When GaZnScSi (space group No. 47) is calculated with DFT (LDA), the formation energy per atom is -0.47 eV per atom. When C₇H₁₇NaO₁₀ (space group No. 4) is calculated with r2SCAN+rVV10, the formation energy per atom is -0.80 eV per atom.